Calculations on ScLaGe (space group #139) with DFT-r2SCAN yield an rms atomic displacement of lanthanum per Cartesian direction at 298 K of 0.086 angstrom, an rms atomic displacement of scandium per Cartesian direction at 298 K of 0.098 angstrom and an rms atomic displacement of germanium per Cartesian direction at 298 K of 0.087 angstrom. With DFT-r2SCAN, we obtain for CuScSi(11-21) (space group #189) (top layer 2 Si, then 2 Sc) a vacuum work function of 4.27 eV. Calculations on ordered TiGe0.25Si1.75 (space group #24) with DFT-r2SCAN yield a density of 4.49 g/cm3, an energy relative to competing phases of 45 meV per atom, a cohesion energy of 5.11 eV/atom and a D(E_F) of 0.36 per eV per atom. Calculations on ZnCaAsCl (space group #166) with DFT (LDA) (remark: without LO-TO splitting) yield an ω_max(Γ) of 283 cm⁻¹. With DSH, we obtain for Bi4SrBaO12 (space group #12) (-1.6% biaxial strain in the (001) plane) a computed minimum direct band gap of 3.839 eV. With PET-OMat-S (machine-learned potential), we obtain for Nb6Cu3Ag (space group Amm2) (-1.5% biaxial strain in the (010) plane) a lowest zone-center optical phonon frequency (negative if imaginary) of 39.66 cm⁻¹. Calculations on Y3GdO6 (space group #5) with DFT-r2SCAN yield a minimum Y–O interatomic distance of 2.25 angstrom and a minimum Gd–O interatomic distance of 2.27 angstrom. Calculations on CsTa3O12Se2 (space group #164) with DFT-r2SCAN yield a density of states effective mass for electrons of 1.9 m₀, an effective density of states in the conduction band at room temperature of 6.8e+19 per cm³, a spacing of the two lowest CBs of 0.15 eV, an effective mass (holes) of 2.9 m₀, a m_dh* of 3.9 m₀ and a valence-band effective DOS at room temperature of 1.9e+20 per cm³. Calculations on Zn2Ag5Ca (space group #71) with DFT-r2SCAN yield a minimum Ag–Zn interatomic distance of 2.56 angstrom and a minimum Ca–Zn interatomic distance of 3.13 angstrom. Calculations on Sr2Pd3ZnAl4 (space group P-4m2) with DFT-r2SCAN yield a worst-axis ρ_0λ of 28.2 ×10⁻¹⁶ Ω m². Calculations on RbAuO2 (space group Cmcm) with DFT-r2SCAN yield a valence-band separation E_v1 − E_v2 of 0.01 eV. With DFT-HSE06, we obtain for MnPtHfO6 (space group P42nm) a computed min. direct gap of 2.42 eV and a computed band gap with SOC of 2.15 eV.